{"formula": "monoclinic Ba4GeBi", "sg": "No. 15", "xc": "r2SCAN", "electric field gradient (EFG) V_zz at germanium nuclei [×10²¹ V/m²]": 7.61, "η_Q(Ge)": 0.21, "magnitude of the Ge quadrupole coupling constant [MHz]": 36.1, "highest-frequency Ge NQR line [MHz]": 5.99, "electric field gradient (EFG) V_zz at bismuth nuclei [×10²¹ V/m²]": 16.6, "η_Q(Bi)": 0.51}
{"formula": "Ca3LaSn12", "sg": "P4/mmm", "xc": "r2SCAN", "N(E_F) with SOC [per eV per atom]": 0.41}
{"formula": "triclinic C3H4N8O4", "sg": "No. 2", "xc": "r²SCAN+rVV10", "enthalpy of formation [eV/atom]": -0.04}
{"formula": "Ba3ZrTi2O9", "sg": "Amm2", "case": "+0.5% biaxial strain in the (001) plane", "xc": "GW (G₀W₀@r²SCAN)", "computed band-gap energy [eV]": 3.58}
{"formula": "orthorhombic Ta11CrGe24", "sg": "No. 21", "case": "dilute Cr dopant", "xc": "r2SCAN", "impurity solution enthalpy [eV]": 0.64, "dissolution energy per dopant atom at saturation [eV]": 0.66, "volume change per dopant atom [Å^3]": -2.2, "binding energy E_bind between a dopant atom and a vacancy [eV]": 0.25}
{"formula": "YScMnNiIr", "sg": "Pbcm", "xc": "r2SCAN", "V/N [Å³/atom]": 18.4}
{"formula": "PbGaO(BO3)", "sg": "Pnma", "case": "holes", "xc": "r²SCAN+SOC", "(S²σ/τ)_max at room temperature [×10¹⁰ W/(m K² s)]": 8.7, "(S²σ/τ)_max at T = 600 K [×10¹⁰ W/(m K² s)]": 19, "(S²σ/τ)_max at T = 900 K [×10¹⁰ W/(m K² s)]": 25}
{"formula": "triclinic C12H17NO3", "sg": "No. 2", "xc": "r²SCAN+rVV10", "hole effective mass at 7° from the a* axis [m_e]": 8.6, "hole effective mass at 16° from the normal to the ab plane [m_e]": 22}
{"formula": "monoclinic Ba4CePu3O12", "sg": "No. 8", "xc": "r²SCAN+U", "formation energy relative to the convex hull [meV per atom]": 17, "volumetric mass density [g/cc]": 7.85}
{"formula": "rhombohedral Ca3TeO6", "sg": "No. 148", "xc": "G₀W₀@r²SCAN", "computed G0W0 band gap [eV]": 6.04}
{"formula": "monoclinic Ag3Au7Sn2", "sg": "No. 10", "xc": "r2SCAN", "electric field gradient (EFG) V_zz at tin nuclei [×10²¹ V/m²]": -7.82, "η_Q(Sn)": 0.22}
{"formula": "rhombohedral Ag2HgSnBr6", "sg": "No. 146", "xc": "r²SCAN+rVV10", "electric field gradient (EFG) V_zz at tin nuclei [×10²¹ V/m²]": 1.45, "η_Q(Sn)": 0.00}